First-principles data

* rhombohedral AlBPN in R3m: r2SCAN meta-GGA total magnetic moment 0.00 μB per formula unit
* Mo2CuZn2Ge in C2/m: r2SCAN meta-GGA total magnetic moment 0.00 μB per formula unit
* cubic Ba$_{2}$SrRuO$_{6}$ in Fm-3m: r2SCAN meta-GGA total magnetic moment 2.0 μB per formula unit
* Cs2SbBrCl5 in P4/mmm: HSEsol total magnetic moment 0.00 μB per formula unit
* orthorhombic strontium metavanadate (SrV$_{2}$O$_{6}$) in Pnma: r²SCAN+U total magnetic moment 0.00 μB per formula unit
* Li3PO4 in P-43n: r2SCAN meta-GGA total magnetic moment 0.00 μB per formula unit
* Zr5Si4 in P41212: r2SCAN meta-GGA total magnetic moment 0.00 μB per formula unit
* AgSbSe in Pnma: r2SCAN meta-GGA total magnetic moment 0.00 μB per formula unit
* orthorhombic Sc$_{2}$TiSi in Pbcm: r2SCAN meta-GGA (remark: the magnetic order is undecided) total magnetic moment 0.90 μB per formula unit
* cubic TaTc$_{2}$As in Fm-3m: r2SCAN meta-GGA total magnetic moment 0.00 μB per formula unit
* YbGa2 in P63/mmc: DFT (PBE) total magnetic moment 0.00 μB per formula unit
* cubic ScTaC$_{2}$ in Fd-3m: r2SCAN meta-GGA total magnetic moment 0.00 μB per formula unit